Simulation summary

With r²SCAN+rVV10, we obtain for tetragonal Ba5 Cd1 Sb2 in I4/mcm a cell volume of 1272 Å³ and a number of atoms in the cell of 32.
With GGA-PBEsol, we obtain for orthorhombic Al1 B2 In1 P4 in Pmm2 a cell volume of 132.7 Å³, a number of formula units Z of 1 and a volume per atom of 16.58 Å³.
With EAM (force field), we obtain for monoclinic Co1 Ni3 Pd1 in Cm a cell volume (Z = 2) of 118.5 Å³.
Calculations on tetragonal Co2 Ti2 Y1 in I4/mmm with GGA-PBEsol yield a cell volume of 162.7 Å³ and a number of formula units Z of 2.
Calculations on hexagonal Ag1 Ba2 I2 P1 in P63/mmc with r²SCAN+rVV10 yield a cell volume of 438.4 Å³ and a number of atoms in the cell of 12.
With r²SCAN, we obtain for hexagonal Fe6 Sc1 Sn6 in P6/mmm a cell volume (13 atoms) of 222.3 Å³.
Calculations on tetragonal O6 Pt1 Sr2 Ti1 in I4/m with LDA yield a cell volume of 232.1 Å³, a number of atoms in the cell of 20 and a volume per atom of 11.60 Å³.
With GGA-PBEsol, we obtain for monoclinic In1 N6 Sc1 W2 in Pm a cell volume of 140.3 Å³ and a number of formula units Z of 1.
Calculations on tetragonal Cd2 Ga1 Li1 Se4 in I-42m with r²SCAN yield a cell volume (Z = 2) of 418.0 Å³.
Calculations on orthorhombic Ge1 Ni3 Pd1 Si1 in Pmma with r²SCAN yield a cell volume of 146.8 Å³ and a number of formula units Z of 2.
With SevenNet-0+D3(BJ) (machine-learned potential), we obtain for monoclinic Ga3 In3 S1 Se5 in Cm a cell volume of 643.1 Å³ and a number of formula units Z of 2.
With MACE-MPA-0 (machine-learned potential), we obtain for NaLiZnO2 in P3m1 a cell volume of 56.29 Å³ and a number of formula units Z of 1.
Calculations on orthorhombic As2 Cd1 Sr2 in Pmmn with HSE06 yield a cell volume (Z = 2) of 289.8 Å³ and a volume per atom of 28.98 Å³.
Calculations on rhombohedral Dy1 Na1 S2 in R-3m with r²SCAN yield a cell volume (hexagonal axes, 12 atoms) of 269.9 Å³ and a volume per atom of 22.49 Å³.
Calculations on orthorhombic Ba1 O6 Ru2 Sr1 in Amm2 with GGA-PBEsol yield a cell volume of 248.2 Å³ and a number of atoms in the cell of 20.
With WC, we obtain for trigonal F6 Li1 Rb1 Te1 in P312 a cell volume (Z = 1) of 159.7 Å³.
With r²SCAN, we obtain for cubic Fe1 Mn1 in Pm-3m (remark: doubtful) a cell volume (Z = 1) of 23.50 Å³.
Calculations on orthorhombic Pd3 Sr2 in Cmce with r²SCAN yield a cell volume (20 atoms) of 468.4 Å³.
With rSCAN, we obtain for cubic zinc in I-43d a cell volume of 183.7 Å³ and a number of atoms in the cell of 12.
With HSE06, we obtain for orthorhombic O5 Ti1 Tl2 in Pnma a cell volume (Z = 4) of 424.3 Å³.
Calculations on orthorhombic La1 Li2 O4 Sb1 in Imma with SevenNet-0 (machine-learned potential) yield a cell volume (32 atoms) of 450.4 Å³ and a volume per atom of 14.07 Å³.
With r²SCAN-L, we obtain for tetragonal Al2 In1 Zr1 in P4/mmm a cell volume (4 atoms) of 74.92 Å³ and a volume per atom of 18.73 Å³.
With r²SCAN+D3(BJ), we obtain for tetragonal La2 P1 Se1 in P4/mmm a cell volume of 110.7 Å³, a number of atoms in the cell of 4 and a volume per atom of 27.68 Å³.
With GGA-PBEsol, we obtain for Cs2KRbAu2P2 in Pm a cell volume of 249.3 Å³ and a number of formula units Z of 1.